HSE06 hybrid DFT run on Li₂MnO₄Sn (I-4m2) finished: calculated Eg^dir = 2.17 eV, bandgap calculated with spin–orbit coupling (SOC) = 2.03 eV
r2SCAN + spin-orbit coupling run on Co₁₆TiY₂ (R3m) finished: μ₀M_spin = 1.21 T
HSE12 run on Mg₂Pd₃Zn (P4/mmm) finished: bulk elastic modulus = 111 GPa
r2SCAN meta-GGA run on SSbSc₄Se₂ (P2/m) finished: bulk elastic modulus = 84 GPa
DFT (PBEsol) run on TiVSi4 (F222), wavelength: 250, thickness: 10 finished: colour coordinate b* = 3, metric chroma (C*) = 3, solar absorptance of a flat surface = 48 %, visible light transmittance of a film 10 nm thick = 19 %, energy width of the hyperbolic regime = 0.00 eV, reflectivity difference ΔR between polarisations at λ = 250 nm = 2 points
r2SCAN meta-GGA run on AuZn (I4₁/amd) finished: reflectance at 450 nm = 66 %, reflectance at 550 nm = 73 %, reflectance at 633 nm = 76 %, reflectance at 650 nm = 76 %
r2SCAN meta-GGA run on IrMgNi₂ (Cmmm) finished: Re εr at 633 nm wavelength = -10, imaginary part of the dielectric constant at a wavelength of 633 nm = 19
r2SCAN meta-GGA run on Ag2BeGeO4 (I-4) (remark: signs depend on the cell's orientation) finished: piezoelectric tensor component e14 = 0.28 C/m2, piezoelectric tensor component e15 = 0.10 C/m2, piezoelectric tensor component e31 = 0.31 C/m2, piezoelectric tensor component e36 = 0.08 C/m2
PET-OMAD-S (machine-learned potential) run on AuNSr₃ (Pm-3m) finished: bulk elastic modulus = 43 GPa
r2SCAN meta-GGA run on Co₄Er₅Si₁₄ (P2₁/c) finished: N_5d(EF) of Er in states/(eV·Er atom) = 0.43, N_3d(EF) of Co in states/(eV·Co atom) = 0.50, N_3p(EF) of Si in states/(eV·Si atom) = 0.14
r2SCAN+rVV10 run on Br₉Nb₃Tl₂ (C2/m), temp. 600 K finished: a-axis lattice thermal conductivity = 0.29 W/m-K, b-axis lattice thermal conductivity = 0.22 W/m-K, c-axis lattice thermal conductivity = 0.26 W/m-K
r2SCAN+rVV10 run on Bi₇Sb₃ (R3m), Mössbauer signal from 121Sb nuclei finished: average isomer shift relative to InSb = -2.53 mm/s
r2SCAN+rVV10 run on CeI₆Rb₂ (P2₁/c) finished: Ce–I nearest-neighbor distance = 3.01 Å, Rb–I nearest-neighbor distance = 3.65 Å
r2SCAN+D3(BJ) run on Se₄Sn₃Te₂ (P3m1), with the lattice vectors of Mo₃Se₄Te₂ finished: average distance from each atom to its closest neighbor = 2.805 Å, mean Sn-site bond distance (CN = 6) = 2.808 Å
r2SCAN meta-GGA run on Ga₃InPd (P2₁/m) finished: Fermi-level density of states = 0.28 per eV per atom
r2SCAN + spin-orbit coupling run on HgCd(SCN)4 (I-4) finished: spin splitting ΔEVB = 7 meV, conduction band spin-splitting energy = 0.00 meV